| formula | symmetry | case | functional | κ_C/(κ_P + κ_C) at T = 300 K (phonon BTE, HSE06, mass substitution on one element) [%] | four-phonon scattering fraction for heat-carrying phonons at 300 K (BTE, HSE06, one element's mass changed) [%] | phonon mean free path at 50% cumulative lattice thermal conductivity at 300 K (BTE, HSE06, one element's mass changed) [nm] | a-axis lattice thermal conductivity at 300 K (BTE, HSE06, atomic mass of one element modified) [W m-1 K-1] | lattice thermal conductivity along the b axis at 300 K from the Boltzmann transport equation in HSE06 with the atomic mass of one element changed [W m-1 K-1] | lattice thermal conductivity along the c axis at 300 K (BTE, HSE06) with the atomic mass of one element altered [W m-1 K-1] |
|---|---|---|---|---|---|---|---|---|---|
| cubic CdS | #216 | temperature: 300, mass of: Cd, mass: 300.0 | Boltzmann equation in the hybrid HSE06, with Cd's mass set to 300 | 1.00 | 23.0 | 284.0 | 10.80 | 10.80 | 10.80 |
| RhBO3 | R-3c | temperature: 300, mass of: Rh, mass: 27.0 | Boltzmann equation in the hybrid HSE06, with Rh's mass set to 27 | 0.70 | 4.3 | 87.6 | 84.41 | 84.41 | 85.80 |